{"formula": "TbYVC2", "sg": "No. 62", "xc": "PBE", "cell volume (Z = 4) [Å³]": 334.0}